DFT results

With r2SCAN, we obtain for the triclinic Ba₂Ru₇O₁₈(011) surface (P1̄) (top layer O (out of 3 O), then O, Ru, 2 O (out of 3 O) and Ru) a Δz of surface O (positive away from the slab center) of -0.14 Å.
Calculations on the tetragonal BaCo₂Ge₂(001) surface (I4/mmm) (top layer half a layer of Ba, then Ge) with r2SCAN yield a Δz of surface Ba (positive away from the slab center) of -0.31 Å.
With r2SCAN, we obtain for the (100) surface of SrEr2O4 (Pnma) (ending in half a plane of Sr over O) a Δz of surface Sr (positive away from the slab center) of -0.16 Å.
With r2SCAN, we obtain for the (10-10) surface of LaMg4Cu (P-62m) (ending in Mg over La) a Δz of surface Mg (positive away from the slab center) of -0.14 Å.
With r2SCAN, we obtain for the (10-10) surface of Y3P2Se (P-3m1) (ending in Y (out of YP) over P (out of YP) and YSe) a Δz of surface Y (positive away from the slab center) of -0.33 Å.
With r2SCAN+rVV10, we obtain for the orthorhombic Ba₇TeSe₅(010) surface (Cmcm) (top layer Te, then 2 Se and 2 Ba) a Δz of surface Te (positive away from the slab center) of -1.49 Å.
With r2SCAN, we obtain for the (001) surface of Ba3LaB24 (P4/mmm) (ending in half a plane of Ba over B, 4 B, B, Ba, B, 4 B, B and La) a Δz of surface Ba (positive away from the slab center) of -0.01 Å.
With r2SCAN, we obtain for the cubic Laves phase MgCu₂(111) surface (top layer half a layer of Cu, then Mg) a Δz of surface Cu (positive away from the slab center) of -0.12 Å.
Calculations on the orthorhombic TbRuB₂(101) surface (Pnma) (top layer Tb₂Ru, then 2 B) with r2SCAN yield a Δz of surface Tb (positive away from the slab center) of 0.03 Å and a Δz of surface Ru (positive away from the slab center) of -0.29 Å.
With r2SCAN, we obtain for the tetragonal VRh(101) surface (P4/mmm) (top layer VRh, then VRh) a Δz of surface Rh (positive away from the slab center) of -0.05 Å and a Δz of surface V (positive away from the slab center) of -0.13 Å.
With r2SCAN, we obtain for the (010) surface of Ca6Cu2Sn7 (C2/m) (ending in Ca6Cu2Sn7 over Ca6Cu2Sn7) a Δz of surface Ca (positive away from the slab center) of -0.08 Å and a Δz of surface Cu (positive away from the slab center) of -0.25 Å.
With r2SCAN, we obtain for the orthorhombic CaAgPO₄(001) surface (Cmcm) (top layer half a layer of Ca, then O) a Δz of surface Ca (positive away from the slab center) of -0.34 Å.
Calculations on the (10-14) surface of SrZn(CO3)2 (R-3) (ending in O over O and C) with r2SCAN yield a Δz of surface O (positive away from the slab center) of -0.32 Å.
Calculations on the trigonal LaZrNi₂Ge₂(101̄1) surface (P3̄m1) (top layer half a layer of Zr, then Ni) with r2SCAN yield a Δz of surface Zr (positive away from the slab center) of -0.52 Å.
Calculations on the hexagonal BaCu(0001) surface (P6₃/mmc) (top layer Ba, then 2 Cu) with r2SCAN+rVV10 yield a Δz of surface Ba (positive away from the slab center) of 0.01 Å.
Calculations on the monoclinic Ba₂Pt₃O₈(111) surface (C2/m) (top layer O, then PtO) with r2SCAN yield a Δz of surface O (positive away from the slab center) of -0.45 Å.